- monoclinic Hf4InN (P2/m): r²SCAN unit cell volume (Z = 2) 224.9 Å³, volume per atom 18.74 Å³
- orthorhombic ScSi2 (Cmcm): r²SCAN cell volume 201.8 Å³, number of formula units Z 4
- orthorhombic TaCo3Si5 (Imm2): GFN1-xTB (tight binding) unit cell volume 256.2 Å³, number of formula units Z 2, volume per atom 14.23 Å³
- orthorhombic CsOH (Cmc21): r2SCAN+rVV10 unit cell volume (12 atoms) 213.8 Å³, volume per atom 17.82 Å³